DFT results

Within r2SCAN+D3(BJ), triclinic C4H5N3O2 (P1, triclinic) is found to have a volume of the unit cell of 130.0 Å³ and a number of formula units Z of 1. tetragonal Ti4VFe5 (P4/mmm, tetragonal) was studied in r²SCAN, where its volume of the unit cell (Z = 1) equals 133.2 Å³. Within r²SCAN, LiAuS (Fddd) is found to have a conventional cell volume of 914.9 Å³ and a number of formula units Z of 16. orthorhombic HfPtSi (Pnma, orthorhombic) was studied in PET-OMAD-S (machine-learned potential), where its unit cell volume (Z = 4) equals 189.4 Å³. Rb5Te2Br (Imm2) was studied in r2SCAN+rVV10, where its unit cell volume (Z = 2) equals 838.6 Å³ and its volume per atom equals 52.41 Å³. Within GGA-PBEsol, KLaSn2O6 (P4/mmm) is found to have a unit cell volume of 133.2 Å³ and a number of atoms in the cell of 10. cubic CuO2 (copper peroxide) (Fd-3m, cubic) was studied in SevenNet-0 (machine-learned potential), where its cell volume V equals 560.0 Å³, its number of atoms in the cell equals 48 and its volume per atom equals 11.67 Å³. Within r²SCAN, GaAlN2 (R3m) is found to have a unit-cell volume (hexagonal axes) of 131.0 Å³ and a number of atoms in the cell of 12. monoclinic Na2ZnGe2S6 (Cc, monoclinic) was studied in OFR2, where its unit-cell volume equals 994.4 Å³ and its number of formula units Z equals 4. CdHg4Se2Te3 (I-4m2) was studied in Stillinger-Weber (force field), where its unit-cell volume equals 629.2 Å³ and its number of formula units Z equals 2. tetragonal V3Mn2Co (P4/mmm, tetragonal) was studied in r²SCAN, where its unit-cell volume (Z = 1) equals 75.48 Å³. Within EAM (force field), L10 NiPd (P4/mmm, tetragonal) is found to have a volume of the unit cell (Z = 1) of 26.27 Å³. Ni2CoSn (F-43m) was studied in r²SCAN (remark: doubtful), where its unit cell volume (16 atoms) equals 207.2 Å³. diopside (CaMgSi2O6) (C2/c) was studied in LAK, where its unit cell volume (40 atoms) equals 441.2 Å³ and its volume per atom equals 11.03 Å³. Within GGA-PBEsol, rhombohedral Ba2CoSn (R3m, rhombohedral) is found to have a volume of the conventional unit cell (hexagonal axes) of 458.4 Å³ and a number of atoms in the cell of 12. tetragonal Zr4PdCuGe4P2S2 (P-4m2, tetragonal) was studied in r²SCAN, where its unit-cell volume equals 236.0 Å³, its number of atoms in the cell equals 14 and its volume per atom equals 16.86 Å³. monoclinic Ba3Zn3N4 (C2/m, monoclinic) was studied in r²SCAN, where its unit cell volume equals 454.0 Å³ and its number of formula units Z equals 2. hexagonal Mo15Se19 (P63/m, hexagonal) was studied in r²SCAN, where its unit-cell volume (68 atoms) equals 1583 Å³. monoclinic Rb12Zn17GeS24 (C2, monoclinic) was studied in r²SCAN, where its unit-cell volume equals 2628 Å³ and its number of formula units Z equals 2. Within GGA-PBEsol, Sc2O2S (P63/mmc) is found to have a unit-cell volume (Z = 2) of 132.9 Å³. Within r²SCAN, CuSiO (P1) is found to have a cell volume (78 atoms) of 1077 Å³. Within GGA-PBEsol, Cu (Fm-3m) is found to have a unit-cell volume (4 atoms) of 44.93 Å³. Sr2PbSnO6 (P21/c) was studied in r2SCAN+rVV10, where its unit cell volume (20 atoms) equals 277.4 Å³ and its volume per atom equals 13.87 Å³. orthorhombic WFeB (Pnma, orthorhombic) was studied in r²SCAN, where its volume of the unit cell (12 atoms) equals 125.5 Å³. Ti2NiBe3 (R-3m) was studied in r²SCAN, where its cell volume V (hexagonal axes) equals 203.4 Å³ and its number of formula units Z equals 3. Within WC, rhombohedral BiNiO3 (bismuth nickelate) (R-3c, rhombohedral) is found to have a unit cell volume (hexagonal axes) of 327.3 Å³, a number of formula units Z of 6 and a volume per atom of 10.91 Å³. hexagonal Ti6ZnSi (P-6m2, hexagonal) was studied in r²SCAN, where its unit cell volume (8 atoms) equals 125.8 Å³. tetragonal BaCaZn (P4/mmm, tetragonal) was studied in LDA, where its unit cell volume (Z = 2) equals 195.7 Å³. monoclinic ScTaO3S (Cm, monoclinic) was studied in r2SCAN+rVV10, where its conventional cell volume (Z = 4) equals 321.1 Å³. Within PW91, tetragonal Sr2GaNbO6 (P4/mmm, tetragonal) is found to have a volume of the conventional unit cell of 129.9 Å³ and a number of formula units Z of 1. Within r2SCAN+D3(BJ), 1T-NbSe2 (P-3m1) is found to have a cell volume V (3 atoms) of 65.65 Å³. Within GGA-PBEsol, rhombohedral InScO3 (R3c, rhombohedral) is found to have a cell volume V (hexagonal axes) of 366.0 Å³, a number of formula units Z of 6 and a volume per atom of 12.20 Å³.